Within r2SCAN, a (001)-oriented Ge2 Hg1 P4 Zn1 surface (I-42m, no. 121) is found to have a surface energy of 0.69 J/m2.
Within MS-PBEl, Ge3 Hf1 Pt2 (Pm, no. 6) is found to have a density of electronic states g(E) within roughly 0.2 eV on either side of the Fermi level of 0.553 states/eV per atom.
ScTaCo2Sb2 (Pmn21) was studied in r2SCAN+SOC (remark: The undoped crystal's own electrons and holes change the coefficient by 10 μV/K or more up to 10¹⁹ per cm³ at 900 K, and the second set's often at heavier doping and lower temperature too. Those values hang on the gap, and on giving electrons and holes the same relaxation time. HSE06 gives these bands a gap of 1.21 eV), where its 600 K conductivity-to-relaxation-time ratio (undoped) equals 0.00094 ×10¹⁸ per Ω m s and its 900 K conductivity-to-relaxation-time ratio (undoped) equals 0.037 ×10¹⁸ per Ω m s.
Within r2SCAN, H9 Rb2 Re1 (P-62m, no. 189) is found to have a shear modulus μ of 7.4 GPa, a tensile modulus of 19.5 GPa, a Poisson ratio of 0.31, a crystal density of 3.72 g/cm3, a B of 17.3 GPa and an A^U of 0.03.
Within RPA@r2SCAN, Ir2PtNi (P4/mmm) is found to have a formation enthalpy of 0.07 eV/atom.
BaLa2Cu6 (P6/mmm) was studied in r2SCAN, where its abs. cross section per particle volume (small sphere in water, 400–700 nm) equals 25 μm²/μm³ and its abs. cross section per particle volume (small sphere in water, 700–1350 nm) equals 4.9 μm²/μm³.
C20H16Cu2N4O21V8 (P-1, no. 2) was studied in r2SCAN+rVV10, where its hull distance equals 176 meV per atom, its cohesive energy per atom equals 5.51 eV/atom and its crystal density equals 2.46 g/cm3.
Within MEAM (force field), B19 VPt ([010] axis strained uniaxially by -1.6%) is found to have a lowest zone-centre optic mode frequency (negative when imaginary) of 89.79 cm⁻¹.
Pd1 Sc2 Si2 (C2/m, no. 12) was studied in r2SCAN, where its elastic modulus c44 equals 73.0 GPa, its elastic modulus c55 equals 75.2 GPa, its elastic modulus c66 equals 76.4 GPa, its elastic modulus c15 equals 6.0 GPa, its elastic modulus c25 equals 4.3 GPa and its elastic modulus c35 equals 6.7 GPa.
Cu3AuSn (P213) was studied in r2SCAN, where its abs. cross section per particle volume (small sphere in water, 400–700 nm) equals 21 μm²/μm³ and its abs. cross section per particle volume (small sphere in water, 700–1350 nm) equals 1.8 μm²/μm³.
C12H16N2O4S2 (P21, no. 4) was studied in r2SCAN+rVV10, where its minimum hydrogen–nitrogen bond distance d_min equals 1.02 Å, its minimum hydrogen–oxygen bond distance d_min equals 1.03 Å, its minimum carbon–hydrogen bond distance d_min equals 1.08 Å, its minimum carbon–oxygen bond distance d_min equals 1.22 Å, its minimum carbon–nitrogen bond distance d_min equals 1.32 Å and its shortest C–C bond length equals 1.39 Å.
Within PBEsol+DMFT, Co2 Cu1 O4 Pt1 (P2/c, no. 13) (pressure: 4 GPa) is found to have a largest screened d-shell local moment in the paramagnetic phase of 0.028 μB, a largest instantaneous d-electron local moment of 1.043 μB and a mass enhancement factor of 1.030.
Co1 W4 (I4/m, no. 87) was studied in PET-OMat-S (machine-learned potential), where its formation enthalpy equals 0.20 eV/atom.
Within r2SCAN+rVV10, Mg1 Sb2 Se4 (C2/m, no. 12) (for T = 600 K) is found to have a frequency below which phonons contribute 50% of κL in 100 nm grains of 35 cm⁻¹ and a frequency below which phonons contribute 90% of κL in 100 nm grains of 113 cm⁻¹.
Within PBEsol, Al2 As4 Ga3 P1 (R3m, no. 160) (uniaxially strained by -2.4% along [11-20], zero transverse strain) is found to have a lowest zone-centre optic mode frequency (negative when imaginary) of 44.49 cm⁻¹.
Within DD-RSH-CAM, Cd-site In (InCd) in ordered Cd0.5Zn0.5Se (Cm, no. 8) (2a (0, 0, 0)) is found to have a (0/+) CTL above the VBM of 2.37 eV and a (0/+) CTL below the CBM of 0.02 eV.
Y6C3Se2S (C2/m) was studied in HSE06 (remark: without LO-TO splitting), where its maximum zone-center phonon frequency (no LO-TO splitting) equals 466 cm⁻¹.
Within MACE-MPA-0 (machine-learned potential), Hg1 Se2 Te2 Zn3 (R3m, no. 160) is found to have a C44 of 15.92 GPa, a VRH Poisson's ratio of 0.319, a polycrystalline longitudinal elastic wave velocity vl of 3.406 km/s, a transverse wave speed cT in a polycrystalline solid of 1.755 km/s and a Debye temperature from elastic wave velocities of 191.8 K.
Within r2SCAN, Ag2 Ga1 In8 (C2/m, no. 12) is found to have a L* (CIELAB colour) of 94, an a* of 0.00, a CIELAB b* of 1 and a chroma in the CIE L*a*b* colour space of 1.
Within r2SCAN with HSE06 band edges, Mg on Sm's site in SmOF (R-3m) (remark: further charges may be stable; 4f levels left out) is found to have a (-/0) CTL above the VBM of 1.42 eV and a (-/0) CTL below the CBM of 4.82 eV.
Within r2SCAN, a (010)-oriented Sb1 Sc2 Y1 surface (Cmcm, no. 63) is found to have a work function Φ of 2.27 eV.
Within r2SCAN, Mg2PtAg (Fm-3m) is found to have an average Bader volume of Mg of 5.6 Å^3, an average Bader volume of Pt of 31.7 Å^3 and an average Bader volume of Ag of 23.4 Å^3.
Within LDA (VWN), Ba1 Mg2 Si2 Sr1 (P4mm, no. 99) ([100] axis strained uniaxially by -3.6%) is found to have a calculated band gap Eg of 0.00 eV.
Within r2SCAN, BeCd2STe2 (Cm) is found to have a B0 of 52 GPa.